With DFT-r2SCAN, we obtain for Li6MgHf4Ir4Sn5 [I-4] an E_f of -0.6 eV per atom.
Calculations on Ca3Co4Sn13 [Pm-3n] with DFT-r2SCAN yield an E_f of -0.2 eV per atom.